DFT results

* platinum sesquisulfide (space group #166): r2SCAN+SOC (remark: The undoped crystal's own electrons and holes change the coefficient by 10 μV/K or more up to 10²¹ per cm³ at 300 K, up to 10²¹ at 600 K and up to 10²¹ at 900 K, and the second set's often at heavier doping and lower temperature too. Those values hang on the overlap, and on giving electrons and holes the same relaxation time. r2SCAN can close a real gap. HSE06 gives these bands no gap) thermoelectric power of the undoped crystal at 300 K 9 μV/K, thermoelectric power of the undoped crystal at 600 K 18 μV/K, thermoelectric power of the undoped crystal at 900 K 26 μV/K
* X1-lanthanum monosilicate: r2SCAN elastic tensor component C11 167 GPa, elastic tensor component C12 66.8 GPa, elastic tensor component C13 68.9 GPa, elastic tensor component C22 161 GPa, elastic tensor component C23 62.6 GPa, elastic tensor component C33 141 GPa